According to r²SCAN with HSE06 band edges, substitutional Pd on the Ti site (Pd_Ti) in rutile titanium dioxide [No. 136] (remark: further charges may be stable) has a unpaired electrons (charge 0) of 0.00, a unpaired electrons (charge -1) of 1, a unpaired electrons (charge -2) of 2, a unpaired electrons (charge -3) of 1 and a unpaired electrons (charge -4) of 0.00.
At the r²SCAN with HSE06 band edges level, N on O's site in Ba5Pt2O9 [P321] (site 3f at 0.15 0 0.5) shows a unpaired electrons (charge 0) of 1 and a unpaired electrons (charge -1) of 0.00.
At the r²SCAN+rVV10 with HSE06 band edges level, substitutional Li on the Cd site (Li_Cd) in CdMgTe2 [No. 26] (remark: further charges may be stable) shows a unpaired electrons (charge 0) of 1 and a unpaired electrons (charge -1) of 0.00.
According to r²SCAN with HSE06 band edges, Ba on Cs's site in Cs3ZnH5 [I4/mcm] (site 8h at 0.18 0.68 0) (remark: further charges may be stable) has a unpaired electrons (charge +1) of 0.00 and a unpaired electrons (charge 0) of 1.
At the r²SCAN with HSE06 band edges level, a Sc vacancy (V_Sc) in ScY3O6 [No. 148] (Wyckoff position 3b at (0, 0, 0.5)) shows a unpaired electrons (charge -2) of 1 and a unpaired electrons (charge -3) of 0.00.
At the r²SCAN with HSE06 band edges level, a Li interstitial (Li_i) in ilmenite lithium niobate (remark: further charges may be stable) shows a unpaired electrons (charge +1) of 0.00 and a unpaired electrons (charge 0) of 1.
According to r²SCAN+rVV10 with HSE06 band edges, substitutional Fe on the In site (Fe_In) in In2GeSe [No. 122] (remark: further charges may be stable) has a unpaired electrons (charge 0) of 5.
According to r²SCAN with HSE06 band edges, a F interstitial (F_i) in TaBaF7 [No. 205] has a unpaired electrons (charge +1) of 0.00, a unpaired electrons (charge 0) of 1 and a unpaired electrons (charge -1) of 0.00.
At the r²SCAN+rVV10 with HSE06 band edges level, interstitial H in PtO2N2 [R-3m] shows a unpaired electrons (charge +1) of 0.00, a unpaired electrons (charge 0) of 1 and a unpaired electrons (charge -1) of 0.00.
At the r²SCAN with HSE06 band edges level, substitutional Li on the Mg site (Li_Mg) in inverse spinel magnesium gallate [No. 74] (remark: further charges may be stable) shows a unpaired electrons (charge 0) of 1 and a unpaired electrons (charge -1) of 0.00.
At the r²SCAN with HSE06 band edges level, the H interstitial (H_i) in Nb2P4O15 [No. 4] shows a unpaired electrons (charge +1) of 0.00 and a unpaired electrons (charge 0) of 1.
At the r²SCAN with HSE06 band edges level, a Ge vacancy (V_Ge) in cubic pyrochlore yttrium pyrogermanate shows a unpaired electrons (charge -3) of 1 and a unpaired electrons (charge -4) of 0.00.
At the r²SCAN with HSE06 band edges level, a Mo vacancy (V_Mo) in triclinic silver dimolybdate (2i Wyckoff site with reduced coordinates (0.33, 0.32, 0.75)) (remark: further charges may be stable) shows a unpaired electrons (charge 0) of 0.00, a unpaired electrons (charge -1) of 1, a unpaired electrons (charge -2) of 2, a unpaired electrons (charge -5) of 1 and a unpaired electrons (charge -6) of 0.00.
According to r²SCAN+rVV10 with HSE06 band edges, Mg vacancy in zinc-blende MgSe [F-43m] (remark: further charges may be stable) has a unpaired electrons (charge +2) of 0.00, a unpaired electrons (charge -1) of 1 and a unpaired electrons (charge -2) of 0.00.
According to r²SCAN+rVV10 with HSE06 band edges, substitutional O on the Se site (O_Se) in BaAsSe3 [No. 14] (4e site (0.13, 0.19, 0.95)) (remark: further charges may be stable) has a unpaired electrons (charge +1) of 1 and a unpaired electrons (charge 0) of 0.00.
According to r²SCAN with HSE06 band edges, a Si-on-Se antisite defect (Si_Se) in olivine-type Mg2SiSe4 (Wyckoff position 8d at (0.17, 0.52, 0.25)) (remark: further charges may be stable) has a unpaired electrons (charge +4) of 0.00, a unpaired electrons (charge +2) of 0.00, a unpaired electrons (charge +1) of 1, a unpaired electrons (charge 0) of 0.00, a unpaired electrons (charge -1) of 1 and a unpaired electrons (charge -2) of 0.00.
According to r²SCAN+rVV10 with HSE06 band edges, Cr on Ba's site in hexagonal antiperovskite Ba3SbN [P63/mmc] (remark: further charges may be stable) has a unpaired electrons (charge +2) of 2, a unpaired electrons (charge +1) of 3 and a unpaired electrons (charge 0) of 4.
According to r²SCAN with HSE06 band edges, N on O's site in Rb4ThMo4O16 [C2/c] (site 8f at 0.06 0.44 0.37) (remark: further charges may be stable) has a unpaired electrons (charge +3) of 0.00, a unpaired electrons (charge +2) of 1, a unpaired electrons (charge +1) of 0.00 and a unpaired electrons (charge -1) of 0.00.
At the r²SCAN with HSE06 band edges level, substitutional Cl on the O site (Cl_O) in α-zinc pyrovanadate [No. 15] (8f site, fractional coordinates 0.22, 0.42, 0.11) shows a unpaired electrons (charge +1) of 0.00 and a unpaired electrons (charge 0) of 1.
According to r²SCAN with HSE06 band edges, Li on Mg's site in Mg6SnO8 [Fm-3m] (remark: further charges may be stable; The perfect crystal gains by a distortion that a defect or a carrier set off in another calculation, so it is probably unstable at 0 K, and these numbers are for the undistorted form) has a unpaired electrons (charge 0) of 1 and a unpaired electrons (charge -1) of 0.00.
At the r²SCAN with HSE06 band edges level, Mg vacancy in Mg2InPN4 [Pmn21] shows a unpaired electrons (charge -1) of 1 and a unpaired electrons (charge -2) of 0.00.
According to r²SCAN with HSE06 band edges, substitutional Mn on the Mg site (Mn_Mg) in Zn7MgSe8 [No. 216] has a unpaired electrons (charge 0) of 5.
According to r²SCAN with HSE06 band edges, substitutional Li on the Ca site (Li_Ca) in Ca5SrS6 [No. 12] (Wyckoff position 4g (0, 0.33, 0)) has a unpaired electrons (charge +1) of 0.00, a unpaired electrons (charge 0) of 1 and a unpaired electrons (charge -1) of 0.00.
At the r²SCAN with HSE06 band edges level, Pb on Bi's site in NdBi2O4Br [P4/mmm] shows a unpaired electrons (charge +1) of 0.00, a unpaired electrons (charge 0) of 1 and a unpaired electrons (charge -1) of 0.00.
At the r²SCAN with HSE06 band edges level, N vacancy in Zr3N4 [Pnma] (site 4c at 0.01 0.25 0.77) (remark: further charges may be stable) shows a unpaired electrons (charge +3) of 0.00, a unpaired electrons (charge +2) of 1 and a unpaired electrons (charge +1) of 0.00.
According to r²SCAN with HSE06 band edges, substitutional Al on the Hf site (Al_Hf) in zircon-type hafnium silicate has a unpaired electrons (charge +1) of 0.00, a unpaired electrons (charge 0) of 1 and a unpaired electrons (charge -1) of 0.00.
At the r²SCAN with HSE06 band edges level, a Sc vacancy (V_Sc) in orthorhombic GaScSr2O5 shows a unpaired electrons (charge -2) of 1 and a unpaired electrons (charge -3) of 0.00.
According to r²SCAN with HSE06 band edges, a Sr vacancy (V_Sr) in NZP-type SrZr4P6O24 (remark: further charges may be stable) has a unpaired electrons (charge -1) of 1 and a unpaired electrons (charge -2) of 0.00.
At the r²SCAN+rVV10 with HSE06 band edges level, a Br vacancy (V_Br) in C15H12Br2N2O3 [No. 9] (at (0.09, 0.27, 0.56), Wyckoff 4a) shows a unpaired electrons (charge 0) of 1 and a unpaired electrons (charge -1) of 0.00.
According to r²SCAN with HSE06 band edges, substitutional Co on the Ba site (Co_Ba) in rocksalt barium oxide (remark: further charges may be stable) has a unpaired electrons (charge +2) of 5, a unpaired electrons (charge +1) of 4 and a unpaired electrons (charge -1) of 2.
At the r²SCAN with HSE06 band edges level, Zr on Zn's site in wurtsalt ZnZrN2 [P3m1] (remark: further charges may be stable) shows a unpaired electrons (charge +2) of 0.00 and a unpaired electrons (charge +1) of 1.
According to r²SCAN+rVV10 with HSE06 band edges, a Se vacancy (V_Se) in Ga2TeSe4 [No. 87] has a unpaired electrons (charge +2) of 0.00, a unpaired electrons (charge 0) of 0.00 and a unpaired electrons (charge -1) of 1.